formula, symmetry, system, theory, result
Y2BiFeO7, Imma, -, r²SCAN+U, formation energy from the elements -2.54 eV atom⁻¹
HfNi8, "I4/mmm, no. 139", -, r2SCAN, elastic stiffness C11 347 GPa; elastic stiffness C12 102 GPa; elastic stiffness C13 166 GPa; elastic stiffness C33 288 GPa; elastic stiffness C44 126 GPa; elastic stiffness C66 55.3 GPa
Y2Ni3Al9, "Cmcm, no. 63", -, r2SCAN, unscreened Drude plasma frequency ħω_p 2.13 eV; minimum unscreened ħω_p over polarizations 1.87 eV; first (lowest) plasmon energy 16.17 eV; solar energy absorption of an opaque layer 44 %; visible light transmittance of a 10 nm film 14 %; width of the photon-energy range with hyperbolic dispersion 0.00 eV
TaIr2, "Cmmm, no. 65", -, r2SCAN, average interband ε₂ between 800 and 2500 nm 29
Hf4AlP, "P4/mcc, no. 124", -, r2SCAN, worst-axis ρ_0λ 32.5 ×10⁻¹⁶ Ω m²
CoNi3Al2, Pmmm, spins 120° spiral, PBEsol, average nearest-neighbor distance 2.463 Å
KGa(SeO4)2, "C2/m, no. 12", -, HSE06, computed bandgap 5.04 eV
Y3C12P2, P-3m1, spin-orbit: if heavy, r2SCAN, "electrical resistivity of a square nanowire 8 nm wide at 300 K (r2SCAN, with any SOC correction) 28.6 μΩ·cm"